First-principles data

With rev-vdW-DF2, we obtain for tolbachite (copper(II) chloride) a conventional cell volume (Z = 2) of 128.6 Å³ and a volume per atom of 21.44 Å³.

Calculations on As4Ga3In2N [R3m, #160] with PBE yield a conventional cell volume (hexagonal axes) of 714.7 Å³ and a number of formula units Z of 3.

Calculations on CeLiNaS3 [P2_1/m, #11] with r²SCAN yield a conventional cell volume of 264.1 Å³ and a number of formula units Z of 2.

Calculations on NbScTa [P3m1, #156] with PBEsol yield a conventional cell volume (Z = 1) of 56.34 Å³.